PBEsol+DMFT at 600 K with a fixed double counting, paramagnetic predicts that tetragonal Zr-Ni-Al compound ZrNi2Al5 (space group I4/mmm, No. 139) has a paramagnet's gap by DMFT of 0.0 eV, a mass enhancement by DMFT of 1.10, an electronic heat capacity coefficient γ by DMFT, per formula unit of 6.2 mJ/(mol K²), a largest instantaneous local moment along one axis by DMFT of 0.93 μB and a paramagnet's largest lasting local moment along one axis by DMFT of 0.03 μB.
r²SCAN+U shifted to the HSE06 gap gives rhombohedral bismuth manganese scandium oxide (BiMn2ScO6) (space group R3, No. 146) a refractive index at 589 nm (across c) of 2.72 and a refractive index at 589 nm (along c) of 3.74.
DFT (r2SCAN) gives NbRuP (space group Pnma) an energy of formation of -0.9 eV/atom.
r²SCAN+rVV10 predicts that monoclinic C10H15N3O4 (space group Pc, No. 7) has an elastic constant (C44) of 5.1 GPa, an elastic constant (C55) of 11.7 GPa, an elastic constant (C66) of 4.0 GPa, an elastic constant (C15) of -7.8 GPa, an elastic constant (C25) of -3.5 GPa and an elastic constant (C35) of -2.6 GPa.
r²SCAN+rVV10 predicts that rhombohedral rubidium cerium dysprosium sulfide (Rb4CeDy3S8) (space group R-3m, No. 166) has a mean electron mass of 0.64 m_e.
DFT (r2SCAN) gives orthorhombic Fe-Co-Pt compound FeCo2Pt3 (space group Cmmm, No. 65) a field gradient Vzz (Fe) of -1.69 ×10²¹ V/m².
r²SCAN+U predicts that hexagonal calcium nickel oxide (CaNiO3) (space group P63mc, No. 186) has a quadrupole coupling size (Ni) of 7.38 MHz, a highest NQR line (Ni) of 3.69 MHz, a field gradient Vzz (O) of -12.2 ×10²¹ V/m², a field gradient's asymmetry (O) of 0.20, a quadrupole coupling size (O) of 7.56 MHz and a highest NQR line (O) of 2.25 MHz.
r²SCAN+rVV10 gives W2C (101) covered by Ag (111) a work of separation of 2.58 J/m², a work of adhesion (at most twice the metal's surface energy) of 2.48 J/m², a contact angle of 0 degrees and a spacing of 2.07 Å.
r²SCAN+rVV10 with HSE06 band edges predicts that the GeSb2Te4 (0001) [R-3m]/SrSiO3 (10-1) [C2/c] interface has a valence offset (film less substrate) of 3.50 eV.
r²SCAN+U and HSE06 gives hübnerite (manganese tungsten oxide) a static permittivity of 15. Measurements on MnWO4 (P2/c) find a static permittivity of 14.3 (298 K, eps22 component, 5-500 kHz).
DFT (r2SCAN) predicts that marcasite-type ruthenium ditelluride has a band edge's slope at 300 K (valence edge at a fixed lattice) of 0.13 meV/K, a band edge's zero point shift (valence edge at a fixed lattice) of 23 meV and a band edge's shift at 300 K (valence edge at a fixed lattice) of 49 meV.
r²SCAN+U predicts that tetragonal MnNiTeO6 (space group P42nm, No. 102) has an energy above hull of 0.0 meV/atom, a density of 6.05 g/cm³ and a formation energy with spin-orbit coupling of -1.433 eV/atom.
DFT (r2SCAN) gives Ta2MoZn (space group P4/mmm) a field gradient Vzz (Ta) of -3.86 ×10²¹ V/m², a field gradient's asymmetry (Ta) of 0.00, a quadrupole coupling size (Ta) of 296 MHz, a highest NQR line (Ta) of 63.4 MHz, a field gradient Vzz (Mo) of 3.93 ×10²¹ V/m² and a field gradient's asymmetry (Mo) of 0.00.
DFT (r2SCAN) predicts that rhombohedral Co-Cu compound Co3Cu (space group R-3m, No. 166) has an interband ε2 (0.5 eV) of 45, an interband ε2 (0.75 eV) of 40, an interband ε2 (1 eV) of 32, an interband ε2 (1.25 eV) of 25, an interband ε2 (1.5 eV) of 22 and an interband ε2 (2 eV) of 19.
r²SCAN+rVV10 gives monoclinic barium cadmium chloride (Ba2CdCl6) (space group P21/c, No. 14) an electron mass (along b) of 0.62 m_e, an electron mass (at 15° from c) of 0.65 m_e and an electron mass (at 15° from the normal to the bc plane) of 0.74 m_e.
PBEsol+DMFT predicts that Y2PdAg (space group Fm-3m) has a largest lasting moment of a d shell in the paramagnet of 0.006 μB, a largest instantaneous moment of a d shell of 0.743 μB and a mass enhancement of the quasiparticles of 1.004.
DFT (r2SCAN) predicts that rhombohedral LaRbKCsI6 (space group R3, No. 146) has an energy of formation of -1.9 eV/atom.
DFT (r2SCAN) predicts that YSc5N6 (space group C2/m) (at 300 K) has a lattice thermal conductivity within one 100 nm grain (a) of 8.6 W/(m K), a lattice thermal conductivity within one 100 nm grain (b) of 8.0 W/(m K) and a lattice thermal conductivity within one 100 nm grain (c) of 8.7 W/(m K).
DFT (r2SCAN) predicts that AgMnSe2 (space group P-3m1) has a volume of 20 Å³/atom.
DFT (PBEsol) gives the P_N defect in tetragonal barium rhodium silver nitride (Ba2RhAgN) (space group P4/mmm, No. 123) (substituted fraction x = 1/6) a substitution energy of 0.3 eV.
r²SCAN + spin-orbit coupling gives triclinic C9H14CuF3O3S (space group P-1, No. 2) a valence spin splitting of 0.00 meV, a valence spin splitting coefficient α of 0.00 eV Å, a conduction spin splitting of 0.00 meV and a conduction spin splitting coefficient α of 0.00 eV Å.
r²SCAN+rVV10 predicts that Ni2PtS6 (space group C2/m) has an energy above hull of 97 meV/atom, a cohesive energy of 4.18 eV/atom, a density of 5.16 g/cm³ and a formation energy with spin-orbit coupling of -0.359 eV/atom.
r²SCAN+rVV10 predicts that a NaMgF3 (010) [Pnma]/BaCO3 (101) [Pnma] junction has a work of separation of 0.795 J/m², a shortest distance across of 2.07 Å and an interface dipole of 0.872 eV.
DFT (r2SCAN) gives tetragonal Ru-Ti-Al compound Ru2TiAl (space group P4/mmm, No. 123) a quadrupole coupling size (Ti) of 1.35 MHz, a highest NQR line (Ti) of 0.290 MHz, a field gradient Vzz (Al) of -0.56 ×10²¹ V/m², a field gradient's asymmetry (Al) of 0.00, a quadrupole coupling size (Al) of 2.00 MHz and a highest NQR line (Al) of 0.600 MHz.
DFT (r2SCAN) gives orthorhombic vanadium molybdenum germanide (V6MoGe) (space group Cmmm, No. 65) a volume of 14 Å³/atom.
DFT (r2SCAN) predicts that orthorhombic Y-Cu-Zn compound Y2Cu2Zn (space group Immm, No. 71) has an absorption of a small sphere in water (400 to 700 nm) of 31 μm²/μm³ and an absorption of a small sphere in water (700 to 1350 nm) of 4.2 μm²/μm³.
r²SCAN+rVV10 predicts that monoclinic Cu2TeBr8 (space group C2/m, No. 12) has a nearest neighbours (Cu–Br) of 2.33 Å and a nearest neighbours (Te–Br) of 2.70 Å.
r²SCAN+rVV10 with HSE06 band edges gives the Va_Ta defect in monoclinic indium tantalum chloride (In2Ta3Cl9) (space group C2/m, No. 12) (Wyckoff 8j, x = 0.13, y = 0.4, z = 0.14) (remark: further charges may be stable) a transition level above valence band (0/-1) of 0.41 eV, a transition level below conduction band (0/-1) of 1.26 eV, a transition level above valence band (-1/-2) of 0.60 eV, a transition level below conduction band (-1/-2) of 1.06 eV, a transition level above valence band (-2/-3) of 1.55 eV and a transition level below conduction band (-2/-3) of 0.12 eV.
r²SCAN+rVV10 gives tetragonal lanthanum bismuth antimonide (La4Bi2Sb) (space group I-42d, No. 122) an elastic constant (C11) of 101 GPa, an elastic constant (C12) of 20.7 GPa, an elastic constant (C13) of 25.5 GPa, an elastic constant (C33) of 104 GPa, an elastic constant (C44) of 22.7 GPa and an elastic constant (C66) of 23.3 GPa.
r²SCAN+rVV10 gives cubic potassium bismuth telluride (K3BiTe3) (space group P213, No. 198) (temperature: 300 K) a lattice thermal conductivity of 0.33 W/(m K), an isotopically pure lattice thermal conductivity of 0.33 W/(m K), a lattice thermal conductivity in 100 nm grains of 0.29 W/(m K), a lattice thermal diffusivity of 0.32 mm²/s, an isochoric heat capacity of 1.05 MJ/(m³ K) and a heat capacity weighted anharmonic linewidth percent of frequency of 4.6.
r²SCAN+U predicts that monoclinic PbNi3P4O14 (space group P21/c, No. 14) has a bulk over shear modulus of 1.88, a longitudinal sound speed of 6.15 km/s, a transverse sound speed of 3.43 km/s, a mean sound speed of 3.82 km/s, a Debye temperature of 505 K and a minimum lattice thermal conductivity of 1.4 W/(m K).
r²SCAN with HSE06 band edges gives TiIr on AlGaN2(0001) (remark: this method failed its lab check) an electron barrier of 1.65 eV and a hole barrier of 2.53 eV.